First-principles data

At the r²SCAN level, CoV3 (Pm-3n, #223) shows a volume of the unit cell of 98.62 Å³ and a number of formula units Z of 2.

At the HSE level, AlGaO8P2 (C2, #5) shows a volume of the unit cell of 365.0 Å³, a number of atoms in the cell of 24 and a volume per atom of 15.21 Å³.

At the GAM level, Ba3PdO4 (I4/mmm) shows a volume of the unit cell (Z = 2) of 309.1 Å³.

According to LDA, O4TiZr (I-4m2, #119) has a volume of the unit cell of 150.1 Å³ and a number of atoms in the cell of 12.